DFT results

When NiScON in P4/mmm is calculated with r²SCAN, the energy above hull is 252 meV/atom, the cohesive energy is 5.80 eV/atom and the density is 5.43 g/cm³.
When C4H17B11 in P2_1/m is calculated with r2SCAN+rVV10, the energy above hull is 67 meV/atom, the cohesive energy is 4.47 eV/atom and the density is 1.12 g/cm³.
We ran r2SCAN+rVV10 on CuNpO2(TeO3)2 in P-1 and found that its energy above hull is 45 meV/atom, its cohesive energy is 4.74 eV/atom, its density is 6.39 g/cm³ and its formation energy with spin-orbit coupling is -1.677 eV/atom.
We ran r2SCAN+rVV10 on Sr3As14 in P2_1/c and found that its energy above hull is 24 meV/atom, its cohesive energy is 3.37 eV/atom and its density is 4.92 g/cm³.
We ran r²SCAN on NaPO2F2 in P-1 and found that its energy above hull is 0.0 meV/atom, its cohesive energy is 4.64 eV/atom and its density is 2.39 g/cm³.
We ran r²SCAN on RbKBeH4 in Cmcm and found that its energy above hull is 40 meV/atom, its cohesive energy is 2.44 eV/atom and its density is 1.96 g/cm³.
We ran r²SCAN on SrHAsO4·H2O in Pbca and found that its energy above hull is 0.0 meV/atom, its cohesive energy is 4.32 eV/atom and its density is 3.64 g/cm³. Experiment gives SrHAsO4(H2O) (phase not stated) a density of 3.606 g/cm³ (288 K).
We ran r2SCAN+rVV10 on Cs2PbO2 in P-1 and found that its energy above hull is 0.0 meV/atom, its cohesive energy is 3.50 eV/atom, its density is 6.07 g/cm³ and its formation energy with spin-orbit coupling is -1.400 eV/atom.
We ran r²SCAN on Sr2Nb2O7 (strontium pyroniobate) in C2/m and found that its energy above hull is 75 meV/atom, its cohesive energy is 6.43 eV/atom and its density is 4.00 g/cm³. Experiment gives Sr2Nb2O7 (Cmc21) a density of 5.1 g/cm³ (X-ray density).
When Cs3Sc2PuTe6 in C2/m is calculated with r2SCAN+rVV10, the energy above hull is 9 meV/atom, the cohesive energy is 3.93 eV/atom, the density is 5.57 g/cm³ and the formation energy with spin-orbit coupling is -1.458 eV/atom.
We ran r2SCAN+rVV10 on CrVS4 in P-6m2 and found that its energy above hull is 103 meV/atom, its cohesive energy is 4.37 eV/atom and its density is 3.68 g/cm³.
We ran r2SCAN+U on Li3CrCl6 in R-3 and found that its energy above hull is 43 meV/atom and its density is 2.34 g/cm³.
We ran r2SCAN+rVV10 on Rb2ZnSnCl6 in P1 and found that its energy above hull is 38 meV/atom, its cohesive energy is 3.19 eV/atom, its density is 3.15 g/cm³ and its formation energy with spin-orbit coupling is -1.723 eV/atom.
We ran r2SCAN+rVV10 on Zn2PuBr8 in C2/m and found that its energy above hull is 77 meV/atom, its cohesive energy is 2.91 eV/atom, its density is 4.89 g/cm³ and its formation energy with spin-orbit coupling is -1.203 eV/atom.
When Na2CuF4 in P21/c is calculated with r²SCAN, the energy above hull is 0.0 meV/atom, the cohesive energy is 3.88 eV/atom and the density is 3.67 g/cm³.
We ran r²SCAN on NdCuSe2 in P2_1/c (remark: 4f levels left out) and found that its energy above hull is 0.0 meV/atom and its density is 6.75 g/cm³.